Computed values

At the r2SCAN+rVV10 level, trigonal Ag1 Cl6 K2 Rh1 (space group #164) shows a net magnetic moment of 0.00 μB/formula unit. At the r2SCAN+rVV10 level, orthorhombic Br1 Sc1 Se1 (space group #59) shows a net magnetic moment of 0.00 μB/formula unit. According to r2SCAN, trigonal H9 Li1 Na3 Pd2 (space group #164) has a net magnetic moment of 0.00 μB/formula unit. According to r2SCAN, monoclinic Ba2 O8 Ti3 (space group #12) has a net magnetic moment of 0.00 μB/formula unit. At the r2SCAN level, cubic Cd1 Ge1 Li2 (space group #225) shows a net magnetic moment of 0.00 μB/formula unit. At the LDA level, D019 MoCo3 shows a net magnetic moment of 0.48 μB/formula unit. At the r2SCAN level, rhombohedral C1 N1 U2 (space group #166) shows a net magnetic moment of 2.97 μB/formula unit. According to PBE, hexagonal As2 Ni1 Ti2 (space group #194) has a net magnetic moment of 0.00 μB/formula unit. At the r2SCAN level, Ag2S (space group Cmcm) shows a net magnetic moment of 0.00 μB/formula unit. At the r2SCAN level, orthorhombic Fe2 Pd1 Pt5 (space group #69) (remark: another spin order may be lower) shows a net magnetic moment of 8.36 μB/formula unit. At the PBE+U level, monoclinic Li2 Nb1 O8 V3 (space group #9) shows a net magnetic moment of 0.00 μB/formula unit. At the r2SCAN+rVV10 level, CaSbO2Cl (space group P21/m) shows a net magnetic moment of 0.00 μB/formula unit.